formula & space group & method & remark & result \\
\hline
F$_{7}$SmZr & P2$_{1}$ & GW (G0W0@r2SCAN) & 4f levels left out & computed least direct gap 11.03 eV; quasiparticle weight at valence top 0.79; quasiparticle weight at conduction bottom 0.85 \\
CeCrB$_2$O$_6$ & R-3, no. 148 & r2SCAN+U & - & computed least direct gap 1.84 eV \\
AlSeCl7 & P1 & HSE06 hybrid DFT & - & computed least direct gap 4.11 eV; computed band gap with spin-orbit coupling 4.04 eV \\
La$_{4}$N$_{2}$SSe$_{2}$ & C2/m & GW (G0W0@r2SCAN) & - & computed least direct gap 1.78 eV; quasiparticle weight at valence top 0.76; quasiparticle weight at conduction bottom 0.79; computed band gap with spin-orbit coupling 1.76 eV; computed least direct gap with spin-orbit coupling 1.76 eV \\